First-principles data

According to r²SCAN+U+rVV10 shifted to the HSE06 gap, V₃SeBr₇ [Cm] has a long-wavelength limit of the optical refractive index n∞ of 2.29, a high-frequency dielectric constant of 5.22, a refractive index at a wavelength of 589 nm of 2.77, an optical birefringence (λ → ∞) of 0.246, a Δn at 589 nm of 0.649 and a direct absorption onset at α = 1 μm⁻¹ of 2.08 eV.

At the r²SCAN+U shifted to the HSE06 gap level, Rb₂KNiF₆ [I4/mmm] shows a long-wavelength limit of the optical refractive index n∞ of 1.50, a high-frequency dielectric constant of 2.26, a refractive index at a wavelength of 589 nm of 1.52, an optical birefringence (λ → ∞) of 0.040, a Δn at 589 nm of 0.040 and an Abbe value of 33.

At the r²SCAN+rVV10 shifted to the HSE06 gap level, NaTlGa2Te4 [I422] shows a long-wavelength limit of the optical refractive index n∞ of 3.17, a high-frequency dielectric constant of 10.0, a refractive index at a wavelength of 589 nm of 3.91, an optical birefringence (λ → ∞) of 0.209, a Δn at 589 nm of 0.254 and a direct absorption onset at α = 1 μm⁻¹ of 1.76 eV.

According to r²SCAN+rVV10 shifted to the HSE06 gap, C₉H₁₁CdCl₂NO₆ [P-1] has a long-wavelength limit of the optical refractive index n∞ of 1.72, a high-frequency dielectric constant of 2.95, a refractive index at a wavelength of 589 nm of 1.76, an optical birefringence (λ → ∞) of 0.273, a Δn at 589 nm of 0.305 and an Abbe value of 27.

At the r²SCAN shifted to the HSE06 gap level, M'-TbTaO₄ shows a long-wavelength limit of the optical refractive index n∞ of 2.04, a high-frequency dielectric constant of 4.16, a refractive index at a wavelength of 589 nm of 2.07, an optical birefringence (λ → ∞) of 0.114, a Δn at 589 nm of 0.124 and an Abbe value of 44.

According to r²SCAN shifted to the HSE06 gap, Rb₂Pu₃TiO₁₂ [R-3m] has a long-wavelength limit of the optical refractive index n∞ of 2.29, a high-frequency dielectric constant of 5.24, a refractive index at a wavelength of 589 nm of 2.62, an optical birefringence (λ → ∞) of 0.156, a Δn at 589 nm of 0.477 and a direct absorption onset at α = 1 μm⁻¹ of 2.27 eV.

At the r²SCAN+rVV10 shifted to the HSE06 gap level, K2TiBr2Cl4 [I4/mmm] shows a long-wavelength limit of the optical refractive index n∞ of 1.95, a high-frequency dielectric constant of 3.82, a refractive index at a wavelength of 589 nm of 2.07, an optical birefringence (λ → ∞) of 0.055, a Δn at 589 nm of 0.080 and an Abbe value of 8.8.

According to r²SCAN shifted to the HSE06 gap, SrZrF₆ [Fm-3m] has a long-wavelength limit of the optical refractive index n∞ of 1.36, a high-frequency dielectric constant of 1.84, a refractive index at a wavelength of 589 nm of 1.36, an Abbe value of 82, a direct absorption onset at α = 1 μm⁻¹ of 9.51 eV and a theoretical offset of the absorption onset above the band gap of 0.17 eV.

At the r²SCAN shifted to the HSE06 gap level, Ba4PaIr3O12 [R-3m] shows a long-wavelength limit of the optical refractive index n∞ of 2.51, a high-frequency dielectric constant of 6.28, a refractive index at a wavelength of 589 nm of 3.28, an optical birefringence (λ → ∞) of 0.711, a Δn at 589 nm of 2.291 and a direct absorption onset at α = 1 μm⁻¹ of 1.91 eV.

According to r²SCAN+rVV10 shifted to the HSE06 gap, AuI [P4₂/ncm] has a long-wavelength limit of the optical refractive index n∞ of 2.60, a high-frequency dielectric constant of 6.75, a refractive index at a wavelength of 589 nm of 2.84, an optical birefringence (λ → ∞) of 0.094, a Δn at 589 nm of 0.049 and a direct absorption onset at α = 1 μm⁻¹ of 2.73 eV.

According to r²SCAN+rVV10 shifted to the HSE06 gap, Se [C2/c] has a long-wavelength limit of the optical refractive index n∞ of 3.06, a high-frequency dielectric constant of 9.36, a refractive index at a wavelength of 589 nm of 3.37, an optical birefringence (λ → ∞) of 1.000, a Δn at 589 nm of 1.216 and a direct absorption onset at α = 1 μm⁻¹ of 1.19 eV. Experimentally, Se (amorphous) has a refractive index of 2.92 (at 589 nm, 298 K) and an electronic permittivity of 6.6 (298 K). Experimentally, Se (trigonal, P3121) has a size of the birefringence of 1.04.

At the r²SCAN+U shifted to the HSE06 gap level, Mn₂Ta₂O₇ [C2/m] shows a long-wavelength limit of the optical refractive index n∞ of 1.92, a high-frequency dielectric constant of 3.70, a refractive index at a wavelength of 589 nm of 1.96, an optical birefringence (λ → ∞) of 0.061, a Δn at 589 nm of 0.069 and an Abbe value of 30.

According to r²SCAN+rVV10 shifted to the HSE06 gap, RbK₂SeF [P4/mmm] has a long-wavelength limit of the optical refractive index n∞ of 1.82, a high-frequency dielectric constant of 3.33, a refractive index at a wavelength of 589 nm of 1.90, an optical birefringence (λ → ∞) of 0.024, a Δn at 589 nm of 0.034 and an Abbe value of 14.

At the r²SCAN+rVV10 shifted to the HSE06 gap level, C17H15CdNO6 [C2/c] shows a long-wavelength limit of the optical refractive index n∞ of 1.77, a high-frequency dielectric constant of 3.13, a refractive index at a wavelength of 589 nm of 1.82, an optical birefringence (λ → ∞) of 0.377, a Δn at 589 nm of 0.435 and an Abbe value of 22.

At the r²SCAN shifted to the HSE06 gap level, K₄La₃PuO₈ [R-3m] shows a long-wavelength limit of the optical refractive index n∞ of 1.86, a high-frequency dielectric constant of 3.47, a refractive index at a wavelength of 589 nm of 1.92, an optical birefringence (λ → ∞) of 0.123, a Δn at 589 nm of 0.150 and a direct absorption onset at α = 1 μm⁻¹ of 2.74 eV.

According to r²SCAN+rVV10 shifted to the HSE06 gap, NbO₂Br [Pnma] has a long-wavelength limit of the optical refractive index n∞ of 2.30, a high-frequency dielectric constant of 5.29, a refractive index at a wavelength of 589 nm of 2.43, an optical birefringence (λ → ∞) of 0.072, a Δn at 589 nm of 0.077 and an Abbe value of 12.